Simulation summary

BaY<sub>2</sub>Te<sub>4</sub> [Pnma], F<sub>Te</sub> defect, site 4c at 0.37 0.25 0.53, in the growth that favours it most by r2SCAN+rVV10 with HSE06 band edges -> defect formation energy at mid-gap 0.77 eV
C<sub>16</sub>H<sub>16</sub>N<sub>4</sub>O [P-1] by r2SCAN+rVV10 -> N 2p orbital occupancy per atom 3.2, centroid of the occupied N 2p PDOS (E<sub>VBM</sub> = 0) -5.87 eV
CsHfS<sub>3</sub> [C2/c] by r2SCAN+rVV10 -> energy above the hull (EAH) 19 meV per atom, cohesive energy of the solid 4.95 eV per atom, calculated density 4.61 g/cm3, formation energy E<sub>f</sub> calculated with spin–orbit coupling (SOC) -1.610 eV per atom
ZrPdSi [Pnma] by DFT (r2SCAN) -> reflectance (λ = 450 nm) 48 %, reflectance (λ = 550 nm) 49 %, reflectance (λ = 633 nm) 56 %, reflectance (λ = 650 nm) 57 %
BaZn<sub>2</sub>Sb<sub>2</sub> [Pnma], (101) surface by DFT (PBEsol) -> surface energy σ 0.53 J/m²
alpha-lithium oxide, at 300 K by DFT (r2SCAN) -> κ<sub>ph</sub> 22 W/m-K, isotopically pure lattice thermal conductivity 23 W/m-K, lattice thermal conductivity at a crystallite size of 100 nm 18 W/m-K, lattice thermal diffusivity α<sub>L</sub> 6.3 mm²/s, volumetric heat capacity at constant volume 3.58 MJ/(m³ K), heat-capacity-weighted anharmonic linewidth (% of frequency) 2.1
zirconium digermanide [Cmcm], Sc in dilute solid solution by DFT (r2SCAN) (remark: it replaces Zr) -> heat of solution ΔH<sub>sol</sub> at the solubility limit -0.18 eV, solute relaxation volume -0.6 Å³ per solute atom
VMnPd<sub>6</sub> [P4/mmm] by DFT (PBEsol) -> atomic volume 14.2 Å³/atom
tantalum nitride (100) (Fm-3m)/rubidium tetrafluoroaluminate (001) (P4/mbm) interface by r2SCAN+rVV10 with HSE06 band edges (remark: this method failed a lab check: a barrier's change between two metals on one substrate) -> electron Schottky barrier 4.56 eV, hole Schottky barrier 5.10 eV
CsAuF<sub>5</sub> [C2/m] by HISS -> theoretical band gap 0.00 eV
bismuth telluride (0001) (R-3m)/tungsten diselenide (0001) (P6<sub>3</sub>/mmc) by r2SCAN+rVV10 with HSE06 band edges -> CBO (film relative to the substrate) -1.41 eV
CsTlWCl<sub>6</sub> [P312] by r2SCAN+U+rVV10 -> highest spin moment in any atom-centred sphere 1.27 Bohr magnetons
Lu<sub>2</sub>ScAlO<sub>6</sub> [P2<sub>1</sub>/c] by r2SCAN0 -> theoretical minimum direct band gap 7.84 eV, calculated density 7.99 g/cm3, ΔE vs. competing phases 38 meV per atom
Na3PuS4 [P2/c] by r2SCAN shifted to the HSE06 gap -> RI at 589 nm (39° from the c axis) 2.47, 589 nm refractive index along an indicatrix axis inclined at 40° to b 2.62, RI at 589 nm (52° from the c axis) 2.88
PuPt [R-3m] by DFT (PBEsol) (remark: not the ground state) -> energy relative to the Cmcm phase 375.4 meV per atom, ν<sub>H</sub> 0.324, longitudinal sound speed in the polycrystalline material 3.015 km s⁻¹, aggregate shear-wave velocity V<sub>S</sub> 1.538 km s⁻¹, Debye temperature (elastic) 196.6 K
tantalum nitride (11-20) (P-62m)/nickel oxide (100) (Fm-3m) interface by r2SCAN+rVV10 with HSE06 band edges (remark: this method failed a lab check: a barrier's change between two metals on one substrate) -> electron Schottky barrier 3.27 eV, hole Schottky barrier 1.35 eV